DFT results

Be₂Zn₂K₂Si₃O₁₁ (Imma), T = 600 K | DFT (r2SCAN) | lattice thermal conductivity (a): 2.0 W/(m K) | lattice thermal conductivity (b): 1.8 W/(m K) | lattice thermal conductivity (c): 1.3 W/(m K)
MgMnFeO4 (P4122) | r2SCAN+U | energy above hull: 37 meV/atom | density: 4.36 g/cm³
V₂EuBa₂O₈ (R3̄m) | DFT (r2SCAN) | magnetic moment: 0.54 μB per atom
IrLa₂Ba (R3̄m), ε_biax = +1% in the (0001) plane | vdW-DF-cx (remark: doubtful) | mean Fermi velocity: 2.990 10⁵ m/s
C₁₄H₁₄Br₂NbO₄ (C2/c) | r2SCAN+rVV10 | mean Bader charge (Nb): 1.83 e | mean Bader charge (H): 0.11 e | mean Bader charge (C): 0.18 e | mean Bader charge (O): -1.19 e | mean Bader charge (Br): -0.59 e
amorphous Sn55In39W6 oxide | r2SCAN+rVV10 (remark: a learned potential made the glass) | Cahill-Pohl minimum thermal conductivity at 300 K: 0.90 W/(m K) | Cahill-Pohl minimum thermal conductivity at high temperature: 1.0 W/(m K) | longitudinal speed of sound: 4.96 km/s | transverse speed of sound: 2.52 km/s
AlAuY (Pnma) | DFT (r2SCAN) | field gradient Vzz (Y): 2.96 ×10²¹ V/m² | field gradient's asymmetry (Y): 0.49 | field gradient Vzz (Al): 1.84 ×10²¹ V/m² | field gradient's asymmetry (Al): 0.13 | quadrupole coupling size (Al): 6.54 MHz | highest NQR line (Al): 1.95 MHz
MnSrNa₂I₆ (R3) | hybrid DFT (HSE06) | sizes of the largest moments within atomic spheres (Mn): 4.65 μB
SrBa₂O₃ (P3̄m1), (101̄2) surface plane, SrBa2O3-terminated, with SrBa2O3 beneath, from the bulk band edges | DFT (r2SCAN) | surface electron affinity: 0.82 eV
Mn₂RaSb₂ (P3̄m1) | DFT (r2SCAN) | bulk modulus: 41 GPa
CrY₃B₇ (Cmcm) | DFT (r2SCAN) | elastic constant (C44): 163 GPa | elastic constant (C55): 169 GPa | elastic constant (C66): 152 GPa
Pd₂Ni₂Ti₂ZrAs₄ (Pm) | r2SCAN + spin-orbit coupling (remark: The undoped crystal's own electrons and holes change the coefficient by 10 μV/K or more up to 10²⁰ per cm³ at 300 K, up to 10²¹ at 600 K and up to 10²¹ at 900 K, and the second set's often at heavier doping and lower temperature too. Those values, of which some even have their sign reversed, hang on the overlap, and on giving electrons and holes the same relaxation time. r2SCAN can close a real gap) | undoped carriers of each sign (300 K): 2.5e+20 per cm³ | undoped carriers of each sign (600 K): 4.2e+20 per cm³ | undoped carriers of each sign (900 K): 6.7e+20 per cm³
amorphous Si50Mg27Al23 oxide | r2SCAN+rVV10 (remark: a learned potential made the glass; this method failed its lab check; its conductivities tend to be low) | Allen-Feldman thermal conductivity at 300 K: 1.06 W/(m K) | thermal diffusivity at 300 K: 0.501 mm²/s
Fe₃Mn₃BaO₁₁ (Cmcm) | r2SCAN+U | shear modulus: 87.5 GPa | Young's modulus: 225 GPa | Poisson ratio: 0.29 | density: 5.52 g/cm³ | hydrostatic bulk modulus: 173 GPa | universal anisotropy index: 0.17
amorphous Zn₀.₅₈Ge₀.₂₂In₀.₁₄Sn₀.₀₆O₁.₃₅ | r2SCAN+rVV10 (remark: a learned potential made the glass) | Cahill-Pohl minimum thermal conductivity at 300 K: 0.92 W/(m K) | Cahill-Pohl minimum thermal conductivity at high temperature: 1.0 W/(m K) | longitudinal speed of sound: 4.99 km/s | transverse speed of sound: 2.50 km/s
CuAg₂BaF₈ (I4̄) | DFT (r2SCAN) | site moments (Cu): 0.73 μB
Al₄Ir₂Fe (R3̄m) | DFT (r2SCAN) | sizes of spin moments (with spin-orbit coupling, Fe): 2.56 μB | net spin moment (with spin-orbit coupling): 2.51 μB per formula unit
Pb₃Zn₂Te₅ (I4̄m2) | MGGAC | electron effective mass: 1.14 electron masses
MgY2O4 (Imma), Hf substituting for Y (6-fold site), 1 in 8 | DFT (PBEsol) (remark: doubtful) | lattice constant a: 6.464 Å | lattice constant b: 6.590 Å | lattice constant c: 8.971 Å | change in volume per atom: -1.250 %
AuMnSi₂ (Amm2) | DFT (r2SCAN) | density: 8.49 g/cm³ | energy above competing phases: 242 meV/atom | cohesive energy: 3.96 eV/atom | states at Fermi level: 0.36 per eV per atom
Nb₂Y₂C₃ (P1̄), neutral N interstitial, 35-site supercell | vdW-DF3-opt1 | density of states within about 0.4 eV of the Fermi level: 0.437 states/eV per atom
Pt₅Pd₂Sb (Pbam) | DFT (r2SCAN) | reflectance (450 nm): 59 % | reflectance (550 nm): 63 % | reflectance (633 nm): 66 % | reflectance (650 nm): 66 %
InAg₄Sr₂Ge₃ (P4̄m2) | DFT (r2SCAN) (remark: metallic, and in good metals electrons carry most of the heat) | bulk over shear modulus: 2.55 | longitudinal sound speed: 3.76 km/s | transverse sound speed: 1.91 km/s | mean sound speed: 2.14 km/s | Debye temperature: 225 K | minimum lattice thermal conductivity: 0.53 W/(m K)
Zr₃AlN₅ (Amm2) | DFT (r2SCAN) | density: 5.59 g/cm³ | energy above competing phases: 74 meV/atom | cohesive energy: 6.65 eV/atom | states at Fermi level: 0.12 per eV per atom